Simulation summary

Zr3Te4S2 [#156] by r²SCAN+D4 -> volume of the conventional unit cell (Z = 1) 258.5 Å³
HfTiTa6Si4 [Amm2] by mBEEF -> volume of the conventional unit cell 378.8 Å³, number of formula units Z 2